Simulation summary

Compound; Symmetry; Case; Method; Remark; Result
Zn3BeTe4; P-43m; -; r²SCAN+rVV10; -; K0 54 GPa
FeOP; P21/c; -; r2SCAN; -; lowest ω_opt(Γ) (< 0 if imaginary) 144.2 1/cm
Mg2ScAu4Al; R-3m; -; r2SCAN; -; "lattice parameter a 4.597 Å; c lattice constant 23.01 Å"
ordered Hf0.5Zr0.5O2; Pc; Si_Hf–Ga_Hf pair, alloy with ordered site occupancy; PBE0; "the host may rearrange around Ga_Hf–Si_Hf(+1); the host may rearrange around Ga_Hf–Si_Hf(+2)"; (2+/+) double donor level above the valence band 0.91 eV
PdS4Se2Ta2; C2/m; -; r²SCAN+rVV10; -; electronic DOS at the Fermi energy 0.15 per eV per atom
HfS5Sr2Zn; Cmc21; (100) face, HfS5Sr2Zn-terminated, with HfS5Sr2Zn beneath, from the bulk band edges; r2SCAN; -; valence band maximum below the vacuum level 5.26 eV
Y8CoZn2; C2/m; -; r2SCAN; -; "stiffness coefficient c11 84.1 GPa; stiffness coefficient c12 31.3 GPa; stiffness coefficient c13 38.5 GPa; stiffness coefficient c22 85.7 GPa; stiffness coefficient c23 33.9 GPa; stiffness coefficient c33 78.9 GPa"
W2Ru7Ir; P3m1; -; PBEsol; -; "density 15.16 g/cm^3; nearest-neighbor distance averaged over all atoms 2.650 Å; lattice parameter a 2.722 Å; c lattice constant 21.63 Å; Ir-site bond length averaged over the 12 nearest neighbours 2.718 Å"